DFT results

cubic BiOsPd (F-43m) by r2SCAN -> ΔE_f 0.82 eV/atom
monoclinic ordered Ge3.5Si1.5C3 (Cm) by MACE-MPA-0 (machine-learned potential) -> ΔE_f 0.48 eV/atom
Ni10SnGe (C2/m) by HSE06 (remark: doubtful: it relaxed to a cell whose proportions differ from the given one's by over 8%) -> ΔE_f -0.20 eV/atom
K4PbU3O12 (Im-3m) by r2SCAN -> ΔE_f -2.81 eV/atom
hexagonal RhYZn (P-62m) by r2SCAN -> ΔE_f -0.74 eV/atom
orthorhombic Al5GaNi6 (Cmmm) by PBEsol -> ΔE_f -0.63 eV/atom
Y2Pd5Au5 (C2/m) by r2SCAN -> ΔE_f -0.61 eV/atom
monoclinic CaTe4Y2 (P2/m) by r2SCAN+rVV10 -> ΔE_f -1.74 eV/atom